{"formula": "SrPb3", "sg": "Pm-3m, #221", "xc": "r²SCAN", "volume of the unit cell (Z = 1) [Å³]": 125.4}
{"formula": "Mo", "sg": "Im-3m, #229", "xc": "EAM (force field)", "unit cell volume (2 atoms) [Å³]": 31.26, "volume per atom [Å³]": 15.63}
{"formula": "SrLaPSe", "sg": "R3m", "xc": "r²SCAN", "volume of the conventional unit cell (hexagonal axes) [Å³]": 355.0, "number of atoms in the cell": 12}
{"formula": "Hg2Li2SrP2", "sg": "R-3m", "xc": "GGA-PBEsol", "conventional cell volume (hexagonal axes, 21 atoms) [Å³]": 420.7}
{"formula": "NiHfAs2", "sg": "P4/nmm", "xc": "DFT-LDA", "conventional cell volume (8 atoms) [Å³]": 121.8}
{"formula": "BaCe4S8", "sg": "C2/m, #12", "xc": "r²SCAN+rVV10", "cell volume V (26 atoms) [Å³]": 858.3}
{"formula": "Ti6Fe2Co3Ir", "sg": "I4mm, #107", "xc": "r²SCAN", "remark": "doubtful", "unit cell volume [Å³]": 326.8, "number of atoms in the cell": 24, "volume per atom [Å³]": 13.62}
{"formula": "Mn7Ir", "sg": "I4/mmm, #139", "xc": "GGA-PBEsol", "remark": "doubtful", "unit cell volume (16 atoms) [Å³]": 180.1}
{"formula": "I3F", "sg": "Cmc21, #36", "xc": "PET-MAD-S 1.6+D3(BJ) (machine-learned potential)", "volume of the conventional unit cell (16 atoms) [Å³]": 580.0}
{"formula": "YCo4Ga8", "sg": "I4/mmm, #139", "xc": "r²SCAN", "volume of the conventional unit cell (Z = 2) [Å³]": 369.2}
{"formula": "In2AlAsN4", "sg": "Pm, #6", "xc": "GGA-PBEsol", "volume of the conventional unit cell (8 atoms) [Å³]": 110.4, "volume per atom [Å³]": 13.80}
{"formula": "HfTa2Te6", "sg": "P-31m, #162", "xc": "vdW-DF-cx", "volume of the unit cell (Z = 1) [Å³]": 240.7}
{"formula": "Co8Li3ZnGe4", "sg": "I4/mmm, #139", "xc": "r²SCAN", "volume of the conventional unit cell [Å³]": 357.9, "number of formula units Z": 2, "volume per atom [Å³]": 11.18}
{"formula": "Zn2AuCu", "sg": "P4/mmm, #123", "xc": "MACE-MPA-0 (machine-learned potential)", "volume of the unit cell (4 atoms) [Å³]": 58.51}
{"formula": "Ti2CoNiSi4", "sg": "Pm", "xc": "r²SCAN+rVV10", "cell volume [Å³]": 100.9, "number of formula units Z": 1}
{"formula": "CuGaTeSe", "sg": "R3m, #160", "xc": "r²SCAN+rVV10", "cell volume (hexagonal axes, Z = 3) [Å³]": 295.6, "volume per atom [Å³]": 24.63}